DFT results

Crystal & Method & Remark & Result \\
\hline
film of hexagonal Ti$_{2}$InN(0001) on trigonal SrMg$_{2}$Bi$_{2}$(0001) & r2SCAN+rVV10 with HSE06 band edges & this method failed a lab check: a barrier's change between two metals on one substrate & Φ$_{Bn}$ -0.13 eV \\
P63/mmc Zr(10-11) on R3m GeTe(11-20) & r2SCAN+rVV10 with HSE06 band edges & this method failed a lab check: a barrier's change between two metals on one substrate & Φ$_{Bn}$ 0.33 eV \\
ScNi2Ga on 4H-SiC(0001) & r2SCAN with HSE06 band edges & this method failed its lab check & Φ$_{Bn}$ 1.12 eV; Φ$_{Bp}$ 2.01 eV \\
film of fcc Rh(100) on tetragonal GeO$_{2}$(110) & r2SCAN+rVV10 with HSE06 band edges & this method failed a lab check: a barrier's change between two metals on one substrate & Φ$_{Bn}$ 1.33 eV; Φ$_{Bp}$ 2.42 eV \\